Computed values

MgZn2WN4 (I-42m), at 600 K | r2SCAN | wavenumber below which vibrational modes carry 50% of the heat current 68 cm⁻¹ | wavenumber below which vibrational modes carry 90% of the heat current 116 cm⁻¹
Pb3SnCd2Te6 (P-3m1), ordered P-3m1 structure with 17% unlike-atom pairs | MACE-MPA-0 (machine-learned potential) | ΔEf -0.37 eV per atom
SrCaAuSi3 (Fmmm) | r2SCAN | EFG Vzz (Sr) -1.33 ×10²¹ V/m² | η of the EFG at Sr 0.96 | Sr quadrupolar coupling constant CQ (absolute value) 9.84 MHz | highest Sr NQR frequency 1.51 MHz | EFG Vzz (Ca) 0.42 ×10²¹ V/m² | η of the EFG at Ca 0.52
SrSnV2O8 (C2/c), La at the Sr position (La_Sr) | r2SCAN with HSE06 band edges (remark: further charges may be stable) | trap level Et − Ev (+/0) 3.71 eV | trap depth Ec − Et (+/0) 1.15 eV
BaTe3 (P-42_1m), (100)-oriented surface | r2SCAN | γ_surf 0.27 J m-2
Pd2CuAg6 (C2/m) | r2SCAN | ε2 at 3 eV excluding the intraband (Drude) term 7.2 | ε2 at 5 eV excluding the intraband (Drude) term 3.9
RbTmO2 (R-3m) | r2SCAN | centre wavenumber of the strongest Raman band 374 cm⁻¹ | average electronic dielectric constant 3.44
MgRu5 (P6_3/mcm) | r2SCAN (remark: the magnetic order is undecided) | maximum local magnetic moment 0.55 μ_B | magnetisation μ0M 0.00 T | modulus of the electron spin polarization P(EF) 0.00 % | ferromagnetic stabilization energy relative to the lowest competing magnetic order -2 meV per magnetic atom
1L-SnS2/1L-MoTe2 | r2SCAN+rVV10 (remark: unreliable, as it has next to no gap) | interfacial binding energy (Eb) 14.56 meV/Å^2 | separation between the two sheets 3.648 Å | interfacial dipole step ΔV 0.053 eV
Mg3Hf2ZrN6 (C2/m), (10-1)-oriented surface, Mg3Hf2ZrN6 termination above Mg3Hf2ZrN6 | r2SCAN | offset of occupied surface levels above the VB edge 0.12 eV | azimuthally averaged tensile surface stress 3.2 N/m
ordered Hf0.875Ti0.125O2 (P1), N at the O position (N_O), 1a site at (0.88, 0.13, 0.76) | r2SCAN with HSE06 band edges (remark: further charges may be stable) | emission FWHM at room temperature for electron capture in charge state 0 0.68 eV
Rh2CrAl (Fm-3m) | r2SCAN | small-sphere absorption in water over the 400–700 nm range 14 μm²/μm³ | small-sphere absorption in water over the 700–1350 nm range 3.1 μm²/μm³
Zr3Ni4Bi2Sb2 (I-42m) | r2SCAN | wavenumber of the most intense infrared band 225 cm⁻¹ | maximum IR mode intensity 1320 km/mol | infrared intensity sum 2656 km/mol | maximum polar-mode LO frequency ωLO 252 cm⁻¹
EuBe2(BO3)2 (Fddd) | r2SCAN shifted to the HSE06 gap | refractive index n (λ → ∞) 1.67 | electronic contribution to the dielectric constant 2.77 | optical constant n at 589 nm 1.68 | optical birefringence (λ → ∞) 0.050 | optical anisotropy Δn (589 nm) 0.050 | Abbe's number 51
CSi3 (P-3m1) | PBEsol | electronic DOS in a window of about ±0.2 eV centered on the Fermi energy 0.210 states/eV per atom
Cd2Ge2AsP3 (C2), electrons in the conduction band | r2SCAN+SOC | thermopower at 900 K for a doping level of 1e+18 cm⁻³ -395 μV/K | thermopower at 900 K for a doping level of 1e+19 cm⁻³ -236 μV/K | thermopower at 900 K for a doping level of 1e+20 cm⁻³ -182 μV/K
AlB3N4 (P-43m) | PBEsol (remark: without LO-TO splitting) | maximum zone-center phonon frequency (no LO-TO splitting) 1022 cm⁻¹
Ti2Ta5V2Ge3C6 (P6_3/mmc) | r2SCAN (remark: the magnetic order is undecided) | maximum local magnetic moment 0.39 μ_B | magnetisation μ0M 0.04 T | modulus of the electron spin polarization P(EF) 6 % | ferromagnetic stabilization energy relative to the lowest competing magnetic order 1 meV per magnetic atom
Lu2MoO6 (I-42m) | vdW-DF-cx | effective mass of electrons 2.35 m0
BaCaZr2O6 (Imm2), holes | r2SCAN+SOC | maximum power factor divided by relaxation time at room temperature 23 ×10¹⁰ W/(m K² s) | maximum power factor divided by relaxation time at 600 K 36 ×10¹⁰ W/(m K² s) | maximum power factor divided by relaxation time at 900 K 41 ×10¹⁰ W/(m K² s)
TiP4O12 (C2/c) | r2SCAN+SOC | energy separation of the spin-split valence bands 0.00 meV | coefficient α of the SOC-induced valence-band spin splitting 0.00 eV Å | energy separation of the spin-split conduction bands 0.00 meV | conduction-band spin-splitting coefficient α 0.00 eV Å
2H-WTe2 | r2SCAN+rVV10 | one-dimensional rms displacement of W atoms at 298 K 0.076 Å | one-dimensional rms displacement of Te atoms at 298 K 0.080 Å
Pbam Ru5Si3(100) on R-3c AlF3(0001) | r2SCAN+rVV10 | minimum interfacial distance 1.70 Å | interface dipole barrier -2.35 eV
BiCdS2Br (C2/m), Bi on Cd's site, site 2c at 0 0 0.5 | HSE06 (remark: further charges may be stable) | trap level Et − Ev (+/0) 2.58 eV | trap depth Ec − Et (+/0) 0.00 eV